{"formula": "Zr2Co2In", "sg": "P4/mbm", "xc": "DFT-r2SCAN", "combined compliance S11 + S12 (0 K) [1/TPa]": 5.18, "s13(0 K) [1/TPa]": -2.61, "s33(0 K) [1/TPa]": 8.32}
{"formula": "AlB2-type chromium diboride", "xc": "DFT-r2SCAN", "combined compliance S11 + S12 (0 K) [1/TPa]": 1.48, "s13(0 K) [1/TPa]": -0.24, "s33(0 K) [1/TPa]": 2.65}
{"formula": "CaGe2O5", "sg": "Pbam, No. 55", "xc": "DFT-r2SCAN", "s11(0 K) [1/TPa]": 5.78, "s22(0 K) [1/TPa]": 3.60, "s33(0 K) [1/TPa]": 3.46, "s12(0 K) [1/TPa]": -1.45, "s13(0 K) [1/TPa]": -0.97, "s23(0 K) [1/TPa]": -0.82}
{"formula": "Co2N", "sg": "Pnnm", "xc": "DFT-r2SCAN", "s11(0 K) [1/TPa]": 6.53, "s22(0 K) [1/TPa]": 5.43, "s33(0 K) [1/TPa]": 4.61, "s12(0 K) [1/TPa]": -2.75, "s13(0 K) [1/TPa]": -1.67, "s23(0 K) [1/TPa]": -1.12}
{"formula": "AgTi2(PO4)3", "sg": "R-3c", "xc": "DFT-r2SCAN", "combined compliance S11 + S12 (0 K) [1/TPa]": 4.39, "s13(0 K) [1/TPa]": -2.27, "s33(0 K) [1/TPa]": 7.55}
{"formula": "zirconium zinc antimonide Zr5ZnSb3", "sg": "P63/mcm, No. 193", "xc": "DFT-r2SCAN", "combined compliance S11 + S12 (0 K) [1/TPa]": 3.66, "s13(0 K) [1/TPa]": -0.91, "s33(0 K) [1/TPa]": 4.67}
{"formula": "gadolinium gallium oxide Gd3GaO6", "sg": "Cmc21, No. 36", "xc": "DFT-r2SCAN", "s11(0 K) [1/TPa]": 5.00, "s22(0 K) [1/TPa]": 5.28, "s33(0 K) [1/TPa]": 4.34, "s12(0 K) [1/TPa]": -1.24, "s13(0 K) [1/TPa]": -1.22, "s23(0 K) [1/TPa]": -1.30}